Compound; Symmetry; Method; Result
Co1 O4 Pd1; P2_1/c; r²SCAN+U; "Co magnetic moment 0.28 μB; Pd magnetic moment 0.10 μB"
F7 Ti1 U1; P2_1; r²SCAN+U; "U magnetic moment 1.70 μB; Ti magnetic moment 0.69 μB"
Ag2 Cu1 F6 Sr1; P2_1/c; DFT-r2SCAN; Cu magnetic moment 0.78 μB